When Nb3Cu2S6 [P3m1] is calculated with r²SCAN+rVV10, the average QTAIM charge of Cu is 0.45 e, the average QTAIM charge of Nb is 1.58 e and the average QTAIM charge of S is -0.94 e.